Computed values

| crystal | space group | method | remark | result |
|---|---|---|---|---|
| Zr3Ir2PdAl3 | P-62m, no. 189 | HSEsol | - | conventional cell volume (9 atoms) 152.6 Å³ |
| BaAg2GeSeS3 | Cm, no. 8 | r2SCAN+rVV10 | - | conventional cell volume (Z = 2) 383.4 Å³ |
| niobium arsenide (NbAs) | P6_3mc, no. 186 | PET-MAD-S 1.6 (machine-learned potential) | doubtful: it relaxed to a cell whose proportions differ from the given one's by over 8% | conventional cell volume (Z = 2) 87.65 Å³ |
| B6PBi3Sb2 | P3m1, no. 156 | GGA-PBEsol | - | conventional cell volume 215.8 Å³; number of formula units Z 1; volume per atom 17.98 Å³ |
| Ba2BiI | R-3m, no. 166 | r2SCAN+rVV10 | - | conventional cell volume (hexagonal axes) 554.8 Å³; number of formula units Z 3; volume per atom 46.23 Å³ |
| Y4Pd3PtBi4 | P-43m, no. 215 | r²SCAN | - | conventional cell volume 299.8 Å³; number of formula units Z 1; volume per atom 24.99 Å³ |
| Al7P2As5 | R3m, no. 160 | GGA-PBE | - | conventional cell volume (hexagonal axes) 955.2 Å³; number of formula units Z 3 |
| chalcopyrite zinc silicon arsenide | - | r²SCAN | - | conventional cell volume (Z = 4) 343.7 Å³; volume per atom 21.48 Å³ |
| FeCo2Ga | Fm-3m, no. 225 | PET-OMat-S (machine-learned potential) | - | conventional cell volume 187.2 Å³; number of atoms in the cell 16 |
| Mg2TiS4 | P-3m1, no. 164 | GGA-PBEsol | - | conventional cell volume 287.3 Å³; number of atoms in the cell 14 |
| NiCu2 | P-3m1, no. 164 | r²SCAN | - | conventional cell volume 33.06 Å³; number of atoms in the cell 3; volume per atom 11.02 Å³ |
| InB3N4 | P-6m2, no. 187 | rVV10 | - | conventional cell volume 101.4 Å³; number of atoms in the cell 8; volume per atom 12.68 Å³ |